Task: estimate the r²SCAN result for PdFe$_{2}$V (P4/mmm).
Answer: V$_{zz}$(Pd) -2.60 ×10²¹ V/m², EFG asymmetry (Pd) 0.00, unsigned quadrupole coupling constant (QCC) of Pd 41.4 MHz and highest ν$_{NQR}$(Pd) 12.4 MHz

Q: What does r2SCAN+rVV10 give for a Hf (10$\bar{1}$0) [P6$_{3}$/mmc]/Si$_{2}$N$_{2}$O (110) [Cmc2$_{1}$] stack (remark: this method failed a lab check: work of separation)?
A: The work per unit area to separate the interface into two free surfaces is 3.17 J m-2.

Task: estimate the GGA-PBEsol result for Mo$_{2}$NbSiC$_{4}$ (P3m1) (P3m1 order with 40% unlike pairs).
Answer: D(E) averaged from about 0.4 eV below to about 0.4 eV above E$_{F}$ 0.578 states/eV per atom and energy relative to the P3m1 ordering with 20% unlike pairs 24.18 meV atom⁻¹

Task: estimate the r²SCAN result for HgSrO$_{2}$ (R$\bar{3}$m) (at 600 K).
Answer: lattice thermal conductivity κ$_{L}$ of an individual 100 nm crystallite along the a axis 3.0 W m⁻¹ K⁻¹, intragrain lattice thermal conductivity along b for a grain size of 100 nm 3.0 W m⁻¹ K⁻¹ and lattice thermal conductivity κ$_{L}$ of an individual 100 nm crystallite along the c axis 5.2 W m⁻¹ K⁻¹

Task: estimate the DFT-LDA result for In$_{2}$CuAgNi$_{2}$ (P3m1) (-2% biaxial strain in the (11-20) plane).
Answer: D(E) averaged from about 0.2 eV below to about 0.2 eV above E$_{F}$ 0.452 states/eV per atom and average in-plane stress (σ$_{xx}$ + σ$_{yy}$)/2 (tensile > 0) -4.614 GPa

Task: estimate the r2SCAN+rVV10 result for Ba$_{2}$OI$_{2}$ (Ibam) (at 300 K).
Answer: κ$_{lat}$ 1.0 W m⁻¹ K⁻¹, isotopically pure κ$_{ph}$ 1.0 W m⁻¹ K⁻¹, polycrystalline lattice thermal conductivity (100 nm grain size) 0.85 W m⁻¹ K⁻¹, phonon thermal diffusivity D$_{ph}$ 0.89 mm²/s, isochoric heat capacity Cv 1.12 MJ/(m³ K) and heat-capacity-weighted phonon–phonon linewidth in per cent of frequency 3.4

Task: estimate the HSE result for substitutional P on the Si site in olivine-type Mg$_{2}$SiS$_{4}$.
Answer: (+1/-1) level relative to the valence band maximum 2.59 eV, (+1/-1) level's depth below the conduction band minimum 1.44 eV, (-1/-3) level relative to the valence band maximum 3.70 eV and (-1/-3) level's depth below the conduction band minimum 0.33 eV

Q: What does r²SCAN give for NbCo2Fe (P4/mmm) (remark: not the ground state; doubtful: it relaxed to a cell whose proportions differ from the given one's by over 8%)?
A: The single-crystal elastic constant C12 is 117.1 GPa, the single-crystal elastic constant C13 is 166.9 GPa, the single-crystal elastic constant C33 is 290.5 GPa, the single-crystal elastic constant C44 is 120.7 GPa, the maximum spin magnetic moment on a single atom is 3.114 Bohr magnetons and the orbital contribution to the magnetic moment of the most magnetic element is 0.052 Bohr magnetons.